First-principles data

## LaCaSrSbO6 (Pc), at T = 600 K
r²SCAN results
lattice thermal conductivity (a): 1.9 W/(m K)
lattice thermal conductivity (b): 1.7 W/(m K)
lattice thermal conductivity (c): 1.9 W/(m K)

## SnIn2Pr(111) slab (P4/mmm)
r²SCAN results
adsorption energy of whole CO2 in r2SCAN: -0.31 eV